* ZrCr2CP (Cmcm): r²SCAN atomic volume 12.7 Å³/atom
* CuBS2 (P21), +1.5% uniaxial strain along [001], other dimensions held: v2-sregTM (remark: doubtful) reciprocal of the direction-averaged inverse hole effective mass 1.794 m_e
* Yb2HfH8 (Imm2): r²SCAN mean Yb Bader volume 14.3 Å³, mean Hf Bader volume 12.6 Å³, mean H Bader volume 7.0 Å³
* C12H22BN (P21): r2SCAN+rVV10 elastic constant C44 7.9 GPa, elastic constant C55 7.8 GPa, elastic constant C66 5.1 GPa, elastic constant C15 -1.2 GPa, elastic constant C25 -1.7 GPa, elastic constant C35 3.9 GPa